DFT results

Calculations on SrLaN4 (P4/mmm, tetragonal) with r²SCAN yield a formation energy of -0.80 eV/atom.

With DD-RSH-CAM, we obtain for a Li-on-Cd substitution in CdZn3S4 (P-43m, cubic) a transition level above valence band (+1/-1) of 0.74 eV and a transition level below conduction band (+1/-1) of 2.86 eV.

Calculations on SnB2TiS6 (R-3, rhombohedral) (+0.5% biaxial strain in the (0001) plane) with GGA-PBEsol yield a volume of 19.6 Å³/atom.

With HSE, we obtain for the (110) surface of BaPdTe (I41md) (11.4 Å film) a surface electron affinity of 2.62 eV.

With r²SCAN+rVV10, we obtain for C11H16N4O (P-1, triclinic) a distance to the next valence band of 0.02 eV.

Calculations on Ge2Si3C2 (R3m, rhombohedral) (at 4 GPa) with HSE yield a density of states within about 0.4 eV of the Fermi level of 0.110 states/eV per atom.

With SevenNet-l3i5 (machine-learned potential), we obtain for Zn4Se2STe (I-42m, tetragonal) a shear modulus (Hill average) of 21.49 GPa, a Young's modulus (Hill average) of 57.36 GPa, an elastic constant C11 of 76.09 GPa, an elastic constant C12 of 49.28 GPa, an elastic constant C13 of 49.24 GPa and an elastic constant C33 of 72.39 GPa.

Calculations on Ta5NbMn4 (P4/mmm) with r²SCAN yield a colour CIELAB (L*) of 80, a colour CIELAB (a*) of 0.00, a colour CIELAB (b*) of -1 and a colour CIELAB (C*) of 1.

Calculations on Hf2MnIr (Fm-3m, cubic) with r²SCAN yield a mean Bader charge (Hf) of 1.56 e, a mean Bader charge (Mn) of -0.60 e and a mean Bader charge (Ir) of -2.52 e.

Calculations on Ir2P on ZnO(10-10) with r²SCAN with HSE06 band edges (remark: this method failed its lab check) yield an electron barrier of 0.20 eV and a hole barrier of 2.30 eV.

With r²SCAN+rVV10, we obtain for the (100) facet of Ba2Sr2Bi2O (I4/mmm, tetragonal) (terminated by Ba2Sr2Bi2O over Ba2Sr2Bi2O, from the bulk band edges) a surface electron affinity of 2.52 eV.

With r²SCAN, we obtain for CuMg2GaSe4 (I-42m, tetragonal) a computed least direct gap of 1.43 eV.

Calculations on V3Mo3Al2C4 (P3m1, trigonal) (on the lattice of Ta3Mo3Al2C4) with HSE yield a density of states within about 0.4 eV of the Fermi level of 0.533 states/eV per atom.

With r²SCAN, we obtain for FePd (Pmma, orthorhombic) a reflectance (450 nm) of 54 %, a reflectance (550 nm) of 58 %, a reflectance (633 nm) of 60 % and a reflectance (650 nm) of 60 %.

Calculations on β1-Ni3Si with PET-OMAD-S (machine-learned potential) yield a lowest optical phonon at the zone centre (negative if imaginary) of 205.5 cm⁻¹.

Calculations on ZrTi2Co (Pnma) with r²SCAN yield a states at the Fermi level per eV per atom of its element (Zr 4d) of 1.00, a states at the Fermi level per eV per atom of its element (Ti 3d) of 0.91 and a states at the Fermi level per eV per atom of its element (Co 3d) of 0.47.

Calculations on LiZnAlSb2 (P-4m2, tetragonal) with HSE yield a formation energy of -0.34 eV/atom.

Calculations on C2H16N2Na4O16P4Zn (P-1, triclinic) with r²SCAN+rVV10 yield an electron density of states mass of 0.61 m_e, an effective density of conduction states at 300 K of 1.2e+19 per cm³, a distance to the next conduction band of 0.71 eV, a hole mass of 14 m_e, a hole density of states mass of 9.0 m_e and an effective density of valence states at 300 K of 6.8e+20 per cm³.

With HSE, we obtain for the complex formed by a B-on-Si substitution and an O antisite on the N site in sinoite (Si2N2O) a net spin moment (charge +1) of 1 μB, a net spin moment (charge 0) of 0 μB and a net spin moment (charge -2) of 0 μB.

With r²SCAN, we obtain for β-CeZnPO a volume of 17.9 Å³/atom.

Calculations on YGeO3 (P-31m) with r²SCAN yield a density of 4.36 g/cm³, an energy above competing phases of 180 meV/atom and a cohesive energy of 5.96 eV/atom.

With r²SCAN with HSE06 band edges, we obtain for a vacancy on the Ge sublattice in Mg6GeO8 (Fm-3m, cubic) a unpaired electrons (charge -2) of 2, a unpaired electrons (charge -3) of 1 and a unpaired electrons (charge -4) of 0.00.

With r²SCAN+rVV10, we obtain for Tl3Cu3Ta2S8 (C2, monoclinic) an electron effective mass of 0.97 m_e.

With r²SCAN, we obtain for TaCo6Al5 (Cmmm) a nearest neighbours (Co–Al) of 2.48 Å and a nearest neighbours (Ta–Co) of 2.51 Å.